First-principles data

RhRuBa₂Ge₂ (P-4m2)
functional: HSE06
remark: doubtful: it relaxed to a cell whose proportions differ from the given one's by over 8%
average DOS within approximately ±0.2 eV of the Fermi level: 0.700 states/eV per atom
arithmetic mean of the Voigt and Reuss shear moduli: 18.33 GPa
VRH Young's modulus: 43.71 GPa
elastic modulus C11: 116.5 GPa
elastic modulus C12: 26.69 GPa
elastic modulus C13: 8.01 GPa

BiScS₂ (C2/c), uniaxial [010] strain of -2.4%, laterally clamped
functional: r2SCAN
average DOS within approximately ±0.2 eV of the Fermi level: 0.117 states/eV per atom
energy difference ΔE with respect to the unstrained lattice: 4.081 meV per atom
σ (uniaxial, tension positive): -2.365 GPa

Ru₃Zr₅ (P4/mmm), uniaxial strain ε = -2.25% along [110]
functional: r2SCAN
average DOS within approximately ±0.2 eV of the Fermi level: 0.640 states/eV per atom
energy difference ΔE with respect to the unstrained lattice: 4.676 meV per atom
σ (uniaxial, tension positive): -3.590 GPa

Zn₆CoMn (Fm-3m)
functional: WC
average DOS within approximately ±0.2 eV of the Fermi level: 0.504 states/eV per atom
spin polarisation in the vicinity of the Fermi level: -19.15 %
max. atomic spin moment ms: 2.399 μB

Mo3W (Pm-3n)
functional: WC
average DOS within approximately ±0.2 eV of the Fermi level: 0.562 states/eV per atom

Mn₆Ge₂P (P-62m), ferromagnetic
functional: PBEsol
average DOS within approximately ±0.2 eV of the Fermi level: 0.829 states/eV per atom
spin polarisation in the vicinity of the Fermi level: 63.96 %
max. atomic spin moment ms: 2.492 μB

AgTi4 (I4/mmm), +1.5% shear strain between [100] and [001]
functional: r²SCAN-L
average DOS within approximately ±0.2 eV of the Fermi level: 1.297 states/eV per atom
energy difference ΔE with respect to the unstrained lattice: 0.765 meV per atom
shear stress: 1.015 GPa

AuSr₂Sb (R-3m), lattice parameters set to Sr₂AuAs values
functional: PBEsol
average DOS within approximately ±0.2 eV of the Fermi level: 0.270 states/eV per atom
average vF: 2.470 10⁵ m/s

NbRu2Al (Fm-3m)
functional: LDA
average DOS within approximately ±0.2 eV of the Fermi level: 0.083 states/eV per atom

PtBaGe₃ (I4mm)
functional: HISS+SOC
average DOS within approximately ±0.2 eV of the Fermi level: 0.270 states/eV per atom

NbTa7 (P4/mmm)
functional: GAM
average DOS within approximately ±0.2 eV of the Fermi level: 1.355 states/eV per atom

VCr2 (P21/m), on the lattice of VMo2
functional: rMS-RPBEl
average DOS within approximately ±0.2 eV of the Fermi level: 0.929 states/eV per atom

Sn₂Y (P6/mmm)
functional: r²SCAN-L
average DOS within approximately ±0.2 eV of the Fermi level: 0.761 states/eV per atom
average vF: 5.671 10⁵ m/s

Ga₂CuAuLa (P4/nmm), -0.5% equibiaxial strain in (001)
functional: r2SCAN
average DOS within approximately ±0.2 eV of the Fermi level: 0.532 states/eV per atom
avg. in-plane stress (+ = tension): -0.712 GPa

ordered PtCd₀.₅Zn₀.₅ (Pmmm), lattice parameters set to Pt₂AgZn values
functional: HSEsol+SOC
average DOS within approximately ±0.2 eV of the Fermi level: 0.212 states/eV per atom
average vF: 11.29 10⁵ m/s

Co₆WTa (P4/mmm)
functional: r2SCAN
average DOS within approximately ±0.2 eV of the Fermi level: 0.821 states/eV per atom

TaSiC₂ (P6₃mc)
functional: HSEsol+SOC
average DOS within approximately ±0.2 eV of the Fermi level: 0.278 states/eV per atom

VGe2 (P6222), -1% biaxial strain in the (0001) plane
functional: MGGAC
remark: doubtful: the average over energy may be far from the value at the Fermi level itself, and can even change the other way
average DOS within approximately ±0.2 eV of the Fermi level: 0.565 states/eV per atom

D019 Co₃W
functional: PBEsol
average DOS within approximately ±0.2 eV of the Fermi level: 0.757 states/eV per atom
spin polarisation in the vicinity of the Fermi level: -1.82 %
max. atomic spin moment ms: 0.308 μB

La3Pt2NiSn3 (P-62m)
functional: r2SCAN
average DOS within approximately ±0.2 eV of the Fermi level: 0.347 states/eV per atom

TlWOBr₄ (C2/m), +0.8% equibiaxial strain in (100)
functional: rVV10
average DOS within approximately ±0.2 eV of the Fermi level: 0.911 states/eV per atom
energy difference ΔE with respect to the unstrained lattice: 1.452 meV per atom
avg. in-plane stress (+ = tension): 1.061 GPa

MnW₃ (Cmmm)
functional: PBEsol
average DOS within approximately ±0.2 eV of the Fermi level: 0.666 states/eV per atom
average vF: 4.679 10⁵ m/s
spin polarisation in the vicinity of the Fermi level: 29.51 %
max. atomic spin moment ms: 1.667 μB

CrMoV₂ (Fm-3m), uniaxial strain ε = +0.75% along [110]
functional: revTPSS
average DOS within approximately ±0.2 eV of the Fermi level: 0.839 states/eV per atom
average vF: 5.110 10⁵ m/s

HfCuSiAs (P4/nmm)
functional: r²SCAN+SOC
average DOS within approximately ±0.2 eV of the Fermi level: 0.160 states/eV per atom

Fe₂GaV (P4/mmm)
functional: r²SCAN-L
average DOS within approximately ±0.2 eV of the Fermi level: 0.196 states/eV per atom
average vF: 2.253 10⁵ m/s

Sc3Pt2Ga (Immm), -1% biaxial strain in the (010) plane
functional: PBEsol
average DOS within approximately ±0.2 eV of the Fermi level: 0.553 states/eV per atom
energy difference ΔE with respect to the unstrained lattice: 1.932 meV per atom
avg. in-plane stress (+ = tension): -1.504 GPa

Co3Al4 (R-3m), (10-11) surface, 3.4 Å film
functional: optB86b-vdW+SOC
average DOS within approximately ±0.2 eV of the Fermi level: 0.865 states/eV per atom
max. atomic spin moment ms: 0.806 μB
maximum absolute site-resolved orbital moment m_orb: 0.063 μB

W2N3I3 (Pm)
functional: HSE06
remark: doubtful
average DOS within approximately ±0.2 eV of the Fermi level: 0.187 states/eV per atom

VHfS₃Te (P3m1), +1.5% equibiaxial strain in (0001)
functional: r²SCAN+rVV10
average DOS within approximately ±0.2 eV of the Fermi level: 0.391 states/eV per atom
spin polarisation in the vicinity of the Fermi level: 80.94 %
max. atomic spin moment ms: 1.536 μB
energy difference ΔE with respect to the unstrained lattice: 3.917 meV per atom
avg. in-plane stress (+ = tension): 1.962 GPa

Ni₂PtRh₂Co₃ (Cm)
functional: PBEsol
average DOS within approximately ±0.2 eV of the Fermi level: 1.248 states/eV per atom
spin polarisation in the vicinity of the Fermi level: -33.02 %
max. atomic spin moment ms: 1.890 μB

TaSe₃ (P2₁/m), freestanding sheet, 2-layer stack
functional: mBEEF
average DOS within approximately ±0.2 eV of the Fermi level: 0.134 states/eV per atom

SnCuY₂ (P4/mmm), lattice parameters set to Y₂AgSn values
functional: r2SCAN
average DOS within approximately ±0.2 eV of the Fermi level: 0.848 states/eV per atom
average vF: 3.092 10⁵ m/s
ħω_p (directional average): 3.603 eV
intraband plasma energy for polarisation parallel to the basal plane: 3.689 eV
c-axis unscreened plasma energy: 3.423 eV
direction-averaged ρλ: 15.04 10⁻¹⁶ Ω m²